DFT results

Ir2Ag3Cu11 in P3m1 | LDA | volume of the conventional unit cell (Z = 1) 200.4 Å³
chalcopyrite cadmium silicon diarsenide | AM05 | unit cell volume (16 atoms) 379.8 Å³